tetragonal ErPO4, Cl_{O}, under the most favorable growth conditions for the defect by r2SCAN with HSE06 band edges -> E_f(q = +1, EF = E_VBM) -0.83 eV, E_f(q = 0, EF = E_VBM) 4.10 eV, E_f(q = -1, EF = E_VBM) 8.20 eV